Calculated properties

Q: What does r2SCAN+rVV10 give for La2AgInSe5 in Pnma?
A: The unit cell volume (Z = 4) is 907.9 Å³.

Q: What does MACE-MPA-0 (machine-learned potential) give for AgPSe in Pnma?
A: The unit cell volume is 277.7 Å³ and the number of formula units Z is 4.

Q: What does LDA give for GeO$_2$ in Fm$\bar{3}$m?
A: The unit cell volume is 105.7 Å³ and the number of formula units Z is 4.

Q: What does r2SCAN give for RbMgAs in P4/nmm?
A: The unit cell volume is 171.9 Å³ and the number of formula units Z is 2.

Task: estimate the r2SCAN result for Ta$_5$VCN$_2$ in P3m1.
Answer: unit cell volume 117.5 Å³ and number of atoms in the cell 9

Q: What does HSE06 give for Zn$_3$CdHg$_2$O$_6$ in Cm?
A: The unit cell volume is 312.0 Å³ and the number of formula units Z is 2.

Q: What does PBEsol give for CuGa2S3Br in P1 (remark: doubtful: it relaxed to a cell whose proportions differ from the given one's by over 8%)?
A: The unit cell volume is 150.0 Å³ and the number of formula units Z is 1.

Q: What does PBEsol give for HfScRu in Pmmm?
A: The unit cell volume is 217.6 Å³, the number of atoms in the cell is 12 and the volume per atom is 18.14 Å³.